SevenNet-l3i5 (machine-learned potential) predicts that RuCoAg2Al6 (P3m1, #156) ((10-10) biaxial strain, ε∥ = -3.6%, ε⊥ = 0) has an energy relative to the unstrained cell of 44.79 meV/atom and a mean in-plane stress, positive in tension of -13.62 GPa.
r²SCAN predicts that A-lanthana ([1-100] axis strained uniaxially by -1.5%) has an energy relative to the unstrained cell of 1.074 meV/atom and a uniaxial stress, positive in tension of -1.405 GPa.
PET-OMat-S (machine-learned potential) gives UPt2Sn (P63/mmc, #194) (+1.6% (0001) biaxial strain) (remark: doubtful: it relaxed to a cell whose proportions differ from the given one's by over 8%) an energy relative to the unstrained cell of 3.862 meV/atom and a mean in-plane stress, positive in tension of 1.610 GPa.
PET-MAD-S 1.6+D3(BJ) (machine-learned potential) predicts that C6H2F4O2 (P21/c, #14) ((010) biaxial strain, ε∥ = +3%, ε⊥ = 0) has an energy relative to the unstrained cell of 2.346 meV/atom and a mean in-plane stress, positive in tension of 1.046 GPa.
PET-OMat-S (machine-learned potential) predicts that ScZrRuFe (F-43m, #216) (-1.5% (001) biaxial strain) has an energy relative to the unstrained cell of 6.602 meV/atom and a mean in-plane stress, positive in tension of -4.410 GPa.
r²SCAN predicts that RbPtO6I (P312, #149) (+0.8% (11-20) biaxial strain) has an energy relative to the unstrained cell of 0.629 meV/atom and a mean in-plane stress, positive in tension of 0.754 GPa.
r²SCAN+D3(BJ) predicts that beryllium selenide (P4/nmm, #129) ([100] axis strained uniaxially by +0.5%) has an energy relative to the unstrained cell of 0.183 meV/atom and a uniaxial stress, positive in tension of 0.635 GPa.
GFN1-xTB (tight binding) gives zinc-blende GaN (F-43m) (-1.5% uniaxial strain along [111]) an energy relative to the unstrained cell of 1.559 meV/atom and a uniaxial stress, positive in tension of -2.578 GPa.